LaNiP (I41md) by PBEsol+DMFT -> electronic specific-heat coefficient γ 4.356 mJ/(mol K²)
YFe₂Si₂ (#139) by PBEsol+DMFT -> electronic specific-heat coefficient γ 14.480 mJ/(mol K²)
CrRh₂Co (#139) by PBEsol+DMFT -> electronic specific-heat coefficient γ 35.388 mJ/(mol K²)
Ni₃AgCoCuSn₂ (#6) by PBEsol+DMFT -> electronic specific-heat coefficient γ 22.464 mJ/(mol K²)